First-principles data

compound; space group; case; theory; result
LaAu₂As₂; I4/mmm, no. 139; -; r2SCAN meta-GGA; "absorption of a small sphere in water (400 to 700 nm) 13 μm²/μm³; absorption of a small sphere in water (700 to 1350 nm) 5.1 μm²/μm³"
orthorhombic SiAs2; Pbam; interstitial H, in the growth that favours it most; r2SCAN+rVV10 with HSE06 band edges; formation energy with Fermi level in mid gap 1.68 eV
C₁₉H₁₆F₄O; P-1, no. 2; -; r2SCAN+rVV10; "mean Bader basin volume (C) 9.6 Å³; mean Bader basin volume (H) 6.7 Å³; mean Bader basin volume (O) 13.3 Å³; mean Bader basin volume (F) 15.7 Å³"
Mg3La4Ge; P4/mmm; -; DFT (PBEsol); energy of formation -0.27 eV per atom